{"formula": "calcium zirconium oxide (Ca2Zr3O8)", "sg": "C2/m", "case": "substitutional N impurity at the O site, Wyckoff site 4i, x = 0.1, y = 0, z = 0.41", "xc": "r2SCAN with HSE06 band edges", "no. of unpaired e⁻ (charge +3)": 0.00, "no. of unpaired e⁻ (charge +2)": 1, "no. of unpaired e⁻ (charge +1)": 2, "no. of unpaired e⁻ (charge 0)": 1, "no. of unpaired e⁻ (charge -1)": 0.00}
{"formula": "intermetallic ZrTaNb6", "sg": "Amm2", "xc": "r2SCAN meta-GGA", "G-modulus [GPa]": 27.6, "Young's modulus E [GPa]": 78.3, "Poisson's ratio σ": 0.42, "density [g/cc]": 9.28, "B [GPa]": 161, "universal anisotropy index A^U": 1.4}
{"formula": "K3Au3Sb2", "sg": "R-3m", "case": "Au vacancy, in the growth that favours it most", "xc": "r2SCAN+rVV10 with HSE06 band edges", "defect formation energy E^f for a mid-gap Fermi level [eV]": 0.90}
{"formula": "intermetallic Zr5RuCo4", "sg": "P4/mmm", "xc": "MACE-MPA-0 (machine-learned potential)", "volume per atom [Å3/atom]": 16.6}
{"formula": "amorphous Al91Zr9 oxynitride with 41% N", "xc": "r2SCAN+rVV10", "remark": "a learned potential made the glass", "harmonic specific heat at 500 K [J g⁻¹ K⁻¹]": 0.907, "harmonic specific heat at 600 K [J g⁻¹ K⁻¹]": 0.956}
{"formula": "bismuth zirconium iridium oxide (BiZrIrO6)", "sg": "P-31c", "xc": "r2SCAN meta-GGA", "bulk modulus [GPa]": 139}
{"formula": "LaAgSb2O5", "sg": "P4/mbm", "xc": "r2SCAN+rVV10", "ΔH_f [eV per atom]": -1.75}
{"formula": "intermetallic W5Ir6Pt", "sg": "Immm", "xc": "r2SCAN meta-GGA", "absorptive part of the interband relative permittivity at 0.5 eV": 118, "absorptive part of the interband relative permittivity at 0.75 eV": 81, "absorptive part of the interband relative permittivity at 1 eV": 68, "absorptive part of the interband relative permittivity at 1.25 eV": 53, "absorptive part of the interband relative permittivity at 1.5 eV": 44, "absorptive part of the interband relative permittivity at 2 eV": 37}